Calculated properties

Crystal; Symmetry; System; Theory; Remark; Result
FeS3U; Cmcm; +1.6% uniaxial strain along [001]; DFT-HSE06; -; net spin moment 0.4 μB/atom
Ca2Ni4Sb3As; P-4m2; -; DFT-r2SCAN; -; "As NQCC (absolute value) 91.2 MHz; highest pure quadrupole resonance frequency of arsenic 45.6 MHz"
GeOs4Ti3; Im-3m; -; DFT-r2SCAN; -; "shear elastic modulus 144 GPa; Young modulus 366 GPa"
BrF4Li; I-4; -; DFT-r2SCAN; -; "m_h (∥ ab) 9.2 mₑ; c-axis hole mass m_h,c 3.0 mₑ"
IrNi2Rh2; C2/m; -; DFT (LDA); -; V/N 12 Å³ per atom
monoclinic Pt3Si(10-1) deposited on trigonal Sm2O2S(01-11); -; -; r2SCAN+rVV10 with HSE06 band edges; "this method failed a lab check: a barrier's change between two metals on one substrate; 4f levels left out"; "Schottky barrier to the conduction band 2.00 eV; Schottky barrier to the valence band 1.93 eV"
Co4Mn; I4/m; -; r2SCAN with spin–orbit coupling; -; spin-only magnetisation 2.18 T
CoGeLa2O6; P2_1/c; -; r2SCAN+U; -; "⟨V_Bader⟩(La) 17.3 Å3; ⟨V_Bader⟩(Co) 8.6 Å3; ⟨V_Bader⟩(Ge) 6.0 Å3; ⟨V_Bader⟩(O) 11.8 Å3"
La3RhPd2Sn3; P-62m; -; DFT-r2SCAN; -; density of states at the Fermi energy 0.34 per eV per atom
FNaO4PY; C2/m; Vac_Na; r2SCAN with HSE06 band edges; further charges may be stable; "zero-phonon line (ZPL) for electron capture at q = 0 5.90 eV; relaxation energy for electron capture in charge state 0 1.46 eV; mean phonon energy ħω for electron capture at q = 0 78 meV; lower limit of the Huang-Rhys parameter for electron capture at q = 0 18.7; classical nonradiative multiphonon (NMP) barrier for electron capture in charge state 0 3.39 eV; E_em (radiative e⁻ capture, initial charge 0) 4.45 eV"
Ba3Bi4In4; Immm; -; r2SCAN+rVV10; -; density of states at the Fermi energy 0.25 per eV per atom
Na2NiO4Pb; P2/m; -; r2SCAN+U shifted to the HSE06 gap; -; "calculated absorption edge offset above E_g 0.99 eV; direct optical absorption onset E_onset at 10 μm⁻¹ 3.80 eV; α at 589 nm (direct transitions only) 0.00 per μm; ideal solar cell efficiency for a 0.5 μm thick absorber with direct absorption only 2.7 %"